Computed values

formula & symmetry & theory & remark & net magnetic moment [μB/formula unit] \\
\hline
V$_{2}$RuFe$_{3}$P$_{12}$ & #10 & GGA-PBE & another spin order may be lower & 1.82 \\
C15 GdFe2 & Fd-3m & rVV10 & - & 4.00 \\
TlGeSbTe$_{3}$ & #156 & r²SCAN+rVV10 & - & 0.00 \\
BiMnGaO$_{5}$ & #55 & r²SCAN+U & - & 0.00 \\
Fe$_{14}$AlSn & #65 & HSE12 & another spin order may be lower & 38.94 \\
NiCo2Ir2ZnGa2 & P4mm & HSE06 hybrid DFT & another spin order may be lower & 3.82 \\
ThFe$_{3}$Hg$_{2}$ & #191 & r2SCAN meta-GGA & - & 0.00 \\
Na2Se3 & Cmc21 & r²SCAN+rVV10 & - & 0.00 \\